Q: What does r2SCAN meta-GGA give for Na4Mg(SCN)6 [P-31c]?
A: The incompressibility is 14 GPa.

Task: estimate the PET-OMAD-S (machine-learned potential) result for Ca3PtCu [P21/m].
Answer: incompressibility 41 GPa

Task: estimate the r2SCAN meta-GGA result for Ta8Au [I4/mmm].
Answer: incompressibility 208 GPa

Q: What does r2SCAN meta-GGA give for Ir₆ZnGa₅ [No. 71]?
A: The incompressibility is 247 GPa.

Q: What does r2SCAN+U give for A-site-ordered perovskite GdCu₃Fe₄O₁₂?
A: The incompressibility is 210 GPa.

Q: What does r2SCAN meta-GGA give for Rh₃Ge₅ [No. 14]?
A: The incompressibility is 138 GPa.

Q: What does r2SCAN meta-GGA give for Mn₂Ni₃Zn [No. 123]?
A: The incompressibility is 158 GPa.

Q: What does DFT (PBEsol) give for HgCdSTe [No. 156]?
A: The incompressibility is 48 GPa.